Simulation summary

Within r²SCAN, cubic GaInZn in F-43m, #216 is found to have a mean Bader basin volume (Zn) of 17.2 Å³, a mean Bader basin volume (In) of 23.6 Å³ and a mean Bader basin volume (Ga) of 21.3 Å³.